DFT results

DFT-PBEsol predicts that K<sub>2</sub>SrSnTe<sub>4</sub> (potassium strontium tin telluride) in I-42m, no. 121 (+0.75% uniaxial strain along [100]) has a lowest ω<sub>opt</sub>(Γ) (< 0 if imaginary) of 47.50 cm⁻¹.
DFT-PBEsol gives PtNi<sub>7</sub>B<sub>4</sub> (platinum nickel boride) in Cmm2, no. 35 a lowest ω<sub>opt</sub>(Γ) (< 0 if imaginary) of 81.16 cm⁻¹.
DFT-PBEsol gives Ba2Au in P-3m1 a lowest ω<sub>opt</sub>(Γ) (< 0 if imaginary) of 61.80 cm⁻¹.
DFT-r2SCAN gives ScAl<sub>2</sub>N<sub>3</sub> (scandium aluminum nitride) in P3m1, no. 156 (at 12 GPa) a lowest ω<sub>opt</sub>(Γ) (< 0 if imaginary) of 109.3 cm⁻¹.
DFT (LDA) gives scheelite-type BiAsO<sub>4</sub> a lowest ω<sub>opt</sub>(Γ) (< 0 if imaginary) of 85.98 cm⁻¹.
DFT-PBEsol gives Mg<sub>2</sub>In<sub>2</sub>O<sub>5</sub> (magnesium indium oxide) in R3m, no. 160 a lowest ω<sub>opt</sub>(Γ) (< 0 if imaginary) of 62.87 cm⁻¹, a mean high-frequency relative permittivity of 4.103 and a mean long-wavelength refractive index of 2.026.
DFT-PBEsol gives MgSeO<sub>4</sub> in I-4, no. 82 (-0.75% biaxial strain in the (001) plane) a lowest ω<sub>opt</sub>(Γ) (< 0 if imaginary) of 94.52 cm⁻¹, a mean high-frequency relative permittivity of 2.208, a mean long-wavelength refractive index of 1.486 and a n<sub>e</sub> − n<sub>o</sub> of 0.009.
PET-MAD-S 1.6+D3(BJ) (machine-learned potential) predicts that CaSrSi in F-43m has a lowest ω<sub>opt</sub>(Γ) (< 0 if imaginary) of 159.2 cm⁻¹, an average lattice thermal conductivity at 300 K of 6.462 W/m·K and an orientation-averaged phonon thermal conductivity at 300 K for isotopically pure material of 6.514 W/m·K.